Computed values

Mg7SiN6 (space group Ibam) | r2SCAN | 1D u_rms(Mg) at 0 K: 0.051 Å | 1D u_rms(Si) at 0 K: 0.039 Å | 1D u_rms(N) at 0 K: 0.054 Å
MgPdO3 (space group R-3) | r2SCAN+rVV10 | heat of formation: -1.56 eV per atom
NiRhPdPt (space group I-4m2) | r2SCAN | modulus of the Ni atomic spin moment with SO coupling: 0.99 μB | modulus of the Rh atomic spin moment with SO coupling: 0.99 μB | modulus of the Pd atomic spin moment with SO coupling: 0.37 μB | modulus of the Pt atomic spin moment with SO coupling: 0.46 μB | total spin magnetic moment with spin-orbit coupling: 2.68 μB per formula unit
Ga3In2Bi5 (space group I-4m2), +0.8% biaxial strain in the (100) plane | r2SCAN+SOC | DOS near EF (about ±0.2 eV): 0.120 states/eV per atom
Cd2GeSiP4 (space group I-4) | r2SCAN with spin–orbit coupling | thermopower S (undoped, T = 900 K): -186 μV/K
Ir2InO6 (space group P-31m), neutral interstitial N atom (N_i), relative to the pure elements, supercell of 27 atoms | PBEsol (remark: doubtful) | formation enthalpy: 2.17 eV
Hg5SSeTe3 (space group R3m) | r2SCAN+D3(BJ)-ATM | cell volume per atom: 31.9 Å^3/atom
KLi2Np3S8 (space group R3m) | r2SCAN+rVV10 | heat of formation: -1.58 eV per atom
Zr3Ni12Ga (space group P4/mmm) | r2SCAN | net magnetic moment μ: 0.01 μ_B/atom
Mg7Au2 (space group P-3m1) | r2SCAN | worst-axis ρ0λ: 14.3 ×10⁻¹⁶ Ω m²
ZrSe2.667S0.333 (space group P2_1/m), randomly mixed alloy | HSE06 | computed SOC-corrected band gap: 1.12 eV | computed min. direct gap: 1.44 eV | computed bandgap bowing coefficient b: 0.28 eV
Ca2N (space group R-3m) | r2SCAN | Tc with μ* = 0.10: 0.00 K | Tc with μ* = 0.16: 0.00 K
Ru63Te (space group Fmm2), spin-unpolarized | r2SCAN | cell volume per atom: 13.6 Å^3/atom
Ag2Cu2AlInGa2Se4Te4 (space group C2), biaxially strained by +1% in the (100) plane | CHGNet 0.3.0 (machine-learned potential) | ΔE vs. the undeformed cell: 0.403 meV atom⁻¹ | mean biaxial stress (tension positive): 0.261 GPa
FeNi2ZnN (space group P4/mmm) | SevenNet-l3i5 (machine-learned potential) | lowest zone-center optical phonon frequency (negative if imaginary): 68.75 cm⁻¹
Fr2NpBr6 (space group Fm-3m) | r2SCAN+rVV10 | computed min. direct gap: 1.74 eV | computed SOC-corrected band gap: 1.55 eV